Computed values

Rb$_{3}$NpCl$_{7}$ (#8)
functional: r2SCAN+rVV10 shifted to the HSE06 gap
static refractive index n(0): 1.67
ε$_{inf}$: 2.79
real refractive index (589 nm): 1.71
double refraction at long wavelengths: 0.034
double refraction for 589 nm light: 0.049
Abbe number V$_{d}$: 21

C2H8BiGeNS4 (P21)
functional: r2SCAN+rVV10 shifted to the HSE06 gap
absorption threshold for vertical transitions at α = 1 μm⁻¹: 3.00 eV
calculated excess of the optical onset over the energy gap: 0.15 eV
absorption threshold for vertical transitions at α = 10 μm⁻¹: 3.54 eV
direct-transition absorption coefficient α(589 nm): 0.00 per μm
maximum theoretical PV efficiency for a 0.5-micrometer-thick absorber (direct absorption only): 4.1 %